First-principles data

DFT (r2SCAN) predicts that NbO₁₂P₃Zr (space group R3c) (absolute temperature 300 K) has a volumetric heat capacity at constant volume of 1.81 MJ/(m³ K).